## rhombohedral RaAgF$_6$ (No. 166)
r²SCAN results
N_4d(E$_F$) of Ag in states/(eV·Ag atom): 1.54
N_6d(E$_F$) of Ra in states/(eV·Ra atom): 0.030
N_2p(E$_F$) of F in states/(eV·F atom): 0.44

## monoclinic NiRuPt$_6$ (No. 12)
r²SCAN results
N_3d(E$_F$) of Ni in states/(eV·Ni atom): 0.85
N_4d(E$_F$) of Ru in states/(eV·Ru atom): 1.40
N_5d(E$_F$) of Pt in states/(eV·Pt atom): 0.97

## Zr3Ni2 (P4/mbm)
r²SCAN results
N_4d(E$_F$) of Zr in states/(eV·Zr atom): 1.04
N_3d(E$_F$) of Ni in states/(eV·Ni atom): 0.38

## tetragonal BaRhN (No. 131)
r²SCAN results
N_5d(E$_F$) of Ba in states/(eV·Ba atom): 0.17
N_4d(E$_F$) of Rh in states/(eV·Rh atom): 0.54
N_2p(E$_F$) of N in states/(eV·N atom): 0.29

## orthorhombic NbRuPd (No. 63)
r²SCAN results
N_4d(E$_F$) of Nb in states/(eV·Nb atom): 0.51
N_4d(E$_F$) of Ru in states/(eV·Ru atom): 0.85
N_4d(E$_F$) of Pd in states/(eV·Pd atom): 0.51

## Ir4InSb12 (Im-3)
r²SCAN results
N_5d(E$_F$) of Ir in states/(eV·Ir atom): 0.29
N_5s(E$_F$) of In in states/(eV·In atom): 0.025
N_5p(E$_F$) of In in states/(eV·In atom): 1.24
N_5s(E$_F$) of Sb in states/(eV·Sb atom): 0.074
N_5p(E$_F$) of Sb in states/(eV·Sb atom): 0.20

## monoclinic Y$_2$Pd$_2$Zn$_3$ (No. 12)
r²SCAN results
N_4d(E$_F$) of Y in states/(eV·Y atom): 0.86
N_4d(E$_F$) of Pd in states/(eV·Pd atom): 0.13
N_3d(E$_F$) of Zn in states/(eV·Zn atom): 0.009

## monoclinic Rb$_3$ScPa$_2$Te$_6$ (No. 12)
r2SCAN+rVV10 results
N_3d(E$_F$) of Sc in states/(eV·Sc atom): 1.33
N_6d(E$_F$) of Pa in states/(eV·Pa atom): 0.40
N_5f(E$_F$) of Pa in states/(eV·Pa atom): 2.11
N_5s(E$_F$) of Te in states/(eV·Te atom): 0.002
N_5p(E$_F$) of Te in states/(eV·Te atom): 0.030